monoclinic ZrTi3N4 in C2/m by DFT-PBEsol -> cell volume V 159.4 Å³, number of formula units Z 2
thiospinel LiTi2S4 by GFN1-xTB (tight binding) -> cell volume V 945.0 Å³, number of atoms in the cell 56
cubic Ca3Cu2Ge3O12 in Ia-3d by r²SCAN+rVV10 -> cell volume V 1821 Å³, number of formula units Z 8
tetragonal Ca4SnP in P4/mmm by MACE-MPA-0 (machine-learned potential) -> cell volume V 187.2 Å³, number of formula units Z 1, volume per atom 31.19 Å³
cubic Cu3Ti2Ta2O12 in Pn-3 by r²SCAN+U -> cell volume V 412.3 Å³, number of formula units Z 2
monoclinic C6H18Cl4P2Si in P2_1/c by r²SCAN+rVV10 -> cell volume V 672.1 Å³, number of formula units Z 2
LuKO2 in R-3m by DFT-r2SCAN -> cell volume V (hexagonal axes) 213.8 Å³, number of formula units Z 3
rhombohedral PbSnTe2 in R-3m by r²SCAN+rVV10 -> cell volume V (hexagonal axes, Z = 3) 397.6 Å³